DFT results

rSCAN run on tetragonal AlNaSiS4 (space group I-4, tetragonal) finished: conventional cell volume (Z = 2) = 327.3 Å³
DFT (PBEsol) run on tetragonal CoLaSi3 (space group I4mm, tetragonal) finished: conventional cell volume (10 atoms) = 163.7 Å³
PET-OMAD-S (machine-learned potential) run on monoclinic Cd2Pb3Te5 (space group C2/m, monoclinic) finished: conventional cell volume = 612.6 Å³, number of atoms in the cell = 20, volume per atom = 30.63 Å³
DFT (PBEsol) run on tetragonal ZnPt2ScLa (space group I-4m2, tetragonal) finished: conventional cell volume (10 atoms) = 202.0 Å³
r2SCAN meta-GGA run on orthorhombic Ge2N2O (space group Cmc21, orthorhombic) finished: conventional cell volume (Z = 4) = 277.0 Å³
SevenNet-0 (machine-learned potential) run on Ta2O5 (space group Pmmn) finished: conventional cell volume (Z = 2) = 198.2 Å³, volume per atom = 14.16 Å³
r²SCAN+U+rVV10 run on monoclinic TiO4S (space group P21/c, monoclinic) finished: conventional cell volume = 304.1 Å³, number of atoms in the cell = 24
DFT (PBE) run on cubic Ir3Cr (space group Pm-3m, cubic) finished: conventional cell volume = 55.55 Å³, number of formula units Z = 1, volume per atom = 13.89 Å³
DFT (PBE) run on tetragonal VBa2KS5 (space group I4/mcm, tetragonal) finished: conventional cell volume = 1018 Å³, number of formula units Z = 4
vdW-DF-cx run on ilmenite-type LiNbO3 (space group R-3) finished: conventional cell volume (hexagonal axes) = 334.0 Å³, number of atoms in the cell = 30
r2SCAN meta-GGA run on monoclinic CoSr2Se4 (space group Pc, monoclinic) finished: conventional cell volume (70 atoms) = 1784 Å³, volume per atom = 25.49 Å³
MACE-MPA-0 (machine-learned potential) run on hexagonal Rb3P (space group P63/mmc, hexagonal) finished: conventional cell volume = 328.1 Å³, number of atoms in the cell = 8, volume per atom = 41.01 Å³
DFT (PBEsol) run on rhombohedral YAgTe2 (space group R3m, rhombohedral) finished: conventional cell volume (hexagonal axes, 12 atoms) = 406.7 Å³
HSE06 hybrid DFT run on CdHgSeTe (space group P3m1) finished: conventional cell volume = 258.0 Å³, number of formula units Z = 2
r2SCAN meta-GGA run on orthorhombic Sn2FeMg (space group Cmcm, orthorhombic) finished: conventional cell volume = 321.3 Å³, number of formula units Z = 4
HSE06 hybrid DFT run on monoclinic Na3Al2P3O12 (space group Cc, monoclinic) finished: conventional cell volume = 884.8 Å³, number of atoms in the cell = 80
DFT (PBE) run on Na2CrSe2 (space group Cmcm) finished: conventional cell volume (Z = 4) = 485.8 Å³, volume per atom = 24.29 Å³
vdW-DF-cx run on 4H-Ag finished: conventional cell volume (4 atoms) = 68.02 Å³, volume per atom = 17.01 Å³
DFT (PBEsol) run on fcc In finished: conventional cell volume (4 atoms) = 101.4 Å³
revTPSS run on cubic Rh17S15 (space group Pm-3m, cubic) finished: conventional cell volume (Z = 2) = 969.0 Å³
r2SCAN meta-GGA run on tetragonal SnIn2Ca (space group P4/mmm, tetragonal) finished: conventional cell volume = 104.4 Å³, number of atoms in the cell = 4
PET-OMat-S (machine-learned potential) run on SrMg2Zn2 (space group I4/mmm) finished: conventional cell volume = 246.1 Å³, number of atoms in the cell = 10, volume per atom = 24.61 Å³
optB86b-vdW run on IrRu7 (space group Fm-3m) finished: conventional cell volume = 436.5 Å³, number of formula units Z = 4
HSE06 hybrid DFT run on rhombohedral BiLaO3 (space group R3c, rhombohedral) finished: conventional cell volume (hexagonal axes, Z = 6) = 535.2 Å³